Calculated properties

Task: estimate the r²SCAN+rVV10 result for Zr3Be4Bi2 (space group P-3m1, trigonal).
Answer: magnetic moment 0.00 μB per formula unit

Task: estimate the GGA-PBE result for TiTa8AlC6 (space group P-6m2) (remark: another spin order may be lower).
Answer: total magnetic moment per formula unit 0.50 μB

Task: estimate the GGA-PBE result for Os2VGa (space group Fm-3m).
Answer: total magnetic moment per formula unit 0.00 μB

Q: What does r²SCAN+rVV10 give for Y6FeBi2 (space group P-62m, hexagonal)?
A: The magnetic moment is 0.46 μB/formula unit.

Q: What does r²SCAN give for Ba2Ni2Cu (space group R-3m, rhombohedral)?
A: The total magnetic moment is 0.00 μB/formula unit.

Q: What does GGA-PBE give for H2Si2O3 (space group P321)?
A: The net magnetic moment is 0.00 μB/formula unit.

Task: estimate the r²SCANh result for LaAsS (space group Pnma, orthorhombic).
Answer: net magnetisation 0.00 μB per formula unit

Task: estimate the r²SCAN result for CoNi3Cu2 (space group Pmn21) (remark: another spin order may be lower).
Answer: total magnetic moment 3.74 μB/formula unit

Task: estimate the r²SCAN+rVV10 result for Bi2Mg9Te6 (space group I213, cubic).
Answer: net magnetic moment 0.00 μB/formula unit

Q: What does GGA-PBEsol give for NiPt (space group Pm-3m, cubic)?
A: The total magnetic moment per formula unit is 0.00 μB.

Q: What does HSE give for Cr23C6 (space group Fm-3m, cubic)?
A: The magnetic moment is 4.09 μB/formula unit.

Q: What does r²SCAN give for La2CrGa6 (space group Fm-3m)?
A: The total magnetic moment per formula unit is 0.00 μB.

Task: estimate the HSE06+D3 result for Cu5Se3 (space group Pmmn, orthorhombic).
Answer: magnetic moment per formula unit 0.00 μB

Q: What does WC give for MoCoPt2 (space group P4/mmm)?
A: The total spin moment is 1.00 μB per formula unit.

Q: What does r²SCAN+rVV10 give for EuO(OH) (europium oxide hydroxide) (space group Pmn21, orthorhombic)?
A: The magnetic moment per formula unit is 6.0 μB.

Task: estimate the r²SCAN0 result for orthorhombic tungsten(IV) telluride.
Answer: magnetic moment 0.00 μB/formula unit

Q: What does r²SCAN+rVV10 give for Tl3CeTe3 (space group P21/m)?
A: The magnetic moment is 0.00 μB/formula unit.

Q: What does GGA-PBE give for BaSr2Ru3O9 (space group P4/mmm, tetragonal) (remark: another spin order may be lower)?
A: The net moment per formula unit is 5.75 μB.

Task: estimate the HSE06+D3 result for Cs3Sb (space group P63/mmc).
Answer: net moment per formula unit 0.00 μB

Q: What does r²SCAN give for Y3GaN2 (space group P63/mmc, hexagonal)?
A: The magnetic moment per formula unit is 0.00 μB.

Q: What does r²SCAN+rVV10 give for PdClF (space group Pc)?
A: The total spin moment is 0.00 μB/formula unit.

Q: What does SCAN+rVV10 give for Mg3VRh4 (space group P4/mmm, tetragonal)?
A: The total spin moment per formula unit is 0.24 μB.

Q: What does r²SCAN give for PdHf2O6 (space group Pbcn, orthorhombic)?
A: The net magnetisation is 0.00 μB per formula unit.

Q: What does PBE0 give for LiSrF3 (space group R-3c, rhombohedral)?
A: The total magnetic moment is 0.00 μB/formula unit.

Task: estimate the r²SCAN result for BaSrMgMoO6 (space group F-43m, cubic).
Answer: total magnetic moment 0.00 μB per formula unit

Q: What does r²SCAN give for Cr2Mn3H5 (space group I4/mmm)?
A: The magnetic moment is 0.00 μB/formula unit.

Q: What does r²SCAN give for Np2Ti (space group P6/mmm)?
A: The net moment is 0.00 μB/formula unit.

Task: estimate the GGA-PBEsol result for FeCo3B4 (space group Cm, monoclinic) (remark: another spin order may be lower).
Answer: magnetic moment 0.59 μB/formula unit

Q: What does GGA-PBEsol give for Co5Al2 (space group R-3m) (remark: another spin order may be lower)?
A: The net magnetic moment is 6.21 μB per formula unit.

Q: What does rev-vdW-DF2 give for ScAs2S2 (space group R-3m, rhombohedral)?
A: The total magnetic moment per formula unit is 0.00 μB.

Q: What does r²SCAN+rVV10 give for AlSiO3 (space group P-31m)?
A: The magnetic moment per formula unit is 0.00 μB.

Task: estimate the r²SCAN+rVV10 result for MgB4 (magnesium tetraboride) (space group Pnma, orthorhombic).
Answer: total spin moment 0.00 μB/formula unit